Computed values

At the r²SCAN+rVV10 level, amorphous Si0.55B0.45O0.71N0.71 (remark: a learned potential made the glass; the cells have voids) shows a high-frequency relative permittivity (ε∞) of 2.93 and a static dielectric constant of 5.26.
According to r²SCAN, GaNi4Y2Ge3 (space group P-4m2, #115) has a volume of 15.8 Å³ per atom.